DFT results

We ran r2SCAN+rVV10 with HSE06 band edges on a Hg-on-Zn antisite defect (Hg(Zn)) in HgZn2Se3 (space group Cc, monoclinic) (site 4a at 0.0 0.25 0.51, in the growth that favours it most) and found that its formation energy (charge 0, Fermi level at VBM) is 0.14 eV.
We ran r2SCAN with HSE06 band edges on Ca on La's site in cubic La2O3 (space group Ia-3) (site 24d at 0.28 0 0.25, in the growth that favours it most) (remark: further charges may be stable) and found that its formation energy (charge -1, Fermi level at VBM) is 2.66 eV.
We ran r2SCAN with HSE06 band edges on V on Zn's site in Y2ZnS4 (space group Pnma) (in the growth that favours it most) (remark: further charges may be stable) and found that its formation energy (charge +3, Fermi level at VBM) is -2.01 eV, its formation energy (charge +2, Fermi level at VBM) is -1.70 eV, its formation energy (charge +1, Fermi level at VBM) is -1.04 eV, its formation energy (charge 0, Fermi level at VBM) is 0.94 eV, its formation energy (charge -1, Fermi level at VBM) is 4.08 eV and its formation energy (charge -2, Fermi level at VBM) is 7.63 eV.
We ran r2SCAN with HSE06 band edges on a Zr atom occupying a La lattice site (Zr(La)) in double perovskite lanthanum magnesium titanate (in the growth that favours it most) (remark: further charges may be stable) and found that its formation energy (charge +1, Fermi level at VBM) is -2.64 eV, its formation energy (charge 0, Fermi level at VBM) is 1.32 eV and its formation energy (charge -1, Fermi level at VBM) is 6.61 eV.
We ran r2SCAN+rVV10 with HSE06 band edges on Ga vacancy in Ag2GaAlTe4 (space group I-4) (in the growth that favours it most) (remark: further charges may be stable) and found that its formation energy (charge +3, Fermi level at VBM) is 2.51 eV, its formation energy (charge +2, Fermi level at VBM) is 2.32 eV, its formation energy (charge +1, Fermi level at VBM) is 2.29 eV, its formation energy (charge 0, Fermi level at VBM) is 1.79 eV, its formation energy (charge -2, Fermi level at VBM) is 2.75 eV and its formation energy (charge -3, Fermi level at VBM) is 3.88 eV.
When an Al atom occupying a Zn lattice site (Al(Zn)) in Zn3Se2S (space group Cc, monoclinic) (site 4a at 0.0 0.24 0.51, in the growth that favours it most) is calculated with r2SCAN with HSE06 band edges, the formation energy (charge +1, Fermi level at VBM) is -1.47 eV and the formation energy (charge 0, Fermi level at VBM) is 1.17 eV.
When a P atom occupying a N lattice site (P(N)) in rock-salt yttrium(III) nitride (space group Fm-3m, cubic) (in the growth that favours it most) is calculated with r2SCAN with HSE06 band edges, the formation energy (charge 0, Fermi level at VBM) is 2.20 eV.
We ran r2SCAN with HSE06 band edges on Li at an interstitial site (Li(i)) in orthorhombic dicalcium germanide (in the growth that favours it most) and found that its formation energy (charge +1, Fermi level at VBM) is 0.47 eV and its formation energy (charge 0, Fermi level at VBM) is 1.20 eV.
When a C atom occupying an O lattice site (C(O)) in orthorhombic zirconium phosphate tungstate (site 8d at 0.07 0.35 0.87, in the growth that favours it most) is calculated with r2SCAN with HSE06 band edges, the formation energy (charge +4, Fermi level at VBM) is -3.26 eV, the formation energy (charge +3, Fermi level at VBM) is -1.66 eV, the formation energy (charge +1, Fermi level at VBM) is 2.95 eV, the formation energy (charge 0, Fermi level at VBM) is 5.74 eV, the formation energy (charge -1, Fermi level at VBM) is 9.01 eV and the formation energy (charge -2, Fermi level at VBM) is 12.98 eV.
We ran r2SCAN with HSE06 band edges on a F atom occupying an O lattice site (F(O)) in KZr(HPO4)(PO4) (space group P2/c, monoclinic) (site 4g at 0.25 0.29 0.21, in the growth that favours it most) and found that its formation energy (charge +1, Fermi level at VBM) is -2.58 eV and its formation energy (charge -1, Fermi level at VBM) is 6.73 eV.
We ran r2SCAN with HSE06 band edges on a Si atom occupying an Al lattice site (Si(Al)) in CaAl4S7 (space group Pmn21, orthorhombic) (site 4b at 0.12 0.65 0.22, in the growth that favours it most) and found that its formation energy (charge +1, Fermi level at VBM) is -1.92 eV, its formation energy (charge 0, Fermi level at VBM) is 1.68 eV and its formation energy (charge -1, Fermi level at VBM) is 4.71 eV.
We ran r2SCAN with HSE06 band edges on a native Ca interstitial (Ca(i)) in monocalcium gallate (space group P21/c, monoclinic) (in the growth that favours it most) (remark: further charges may be stable) and found that its formation energy (charge +2, Fermi level at VBM) is -5.50 eV and its formation energy (charge 0, Fermi level at VBM) is 4.03 eV.
When Se on Te's site in hexagonal GaTe (space group P63/mmc) (in the growth that favours it most) is calculated with r2SCAN+rVV10 with HSE06 band edges, the formation energy (charge 0, Fermi level at VBM) is 0.10 eV and the formation energy (charge -1, Fermi level at VBM) is 1.58 eV.
We ran r2SCAN with HSE06 band edges on a Sb atom occupying a Pb lattice site (Sb(Pb)) in potassium hexahydroxyplumbate (space group R-3, rhombohedral) (in equilibrium with the phases into which the crystal would decompose) and found that its formation energy (charge +1, Fermi level at VBM) is -2.73 eV and its formation energy (charge -1, Fermi level at VBM) is 3.65 eV.
When interstitial S in Mg2SeS (space group R-3m) (in the growth that favours it most) is calculated with r2SCAN with HSE06 band edges (remark: further charges may be stable), the formation energy (charge 0, Fermi level at VBM) is 2.17 eV and the formation energy (charge -2, Fermi level at VBM) is 8.16 eV.
When F at a substitutional site (F(Te)) in trigonal tellurium (in the growth that favours it most) is calculated with r2SCAN+rVV10 with HSE06 band edges, the formation energy (charge +1, Fermi level at VBM) is 1.06 eV, the formation energy (charge 0, Fermi level at VBM) is 1.19 eV and the formation energy (charge -1, Fermi level at VBM) is 1.39 eV.